CaInBr3 in Cmcm
functional: an independent-particle absorption spectrum (r2SCAN+rVV10, shifted to HSE06's gap)
birefringence (λ = 589 nm): 0.018
n(589 nm): 2.11
calculated energy of the absorption threshold above the fundamental gap: 0.31 eV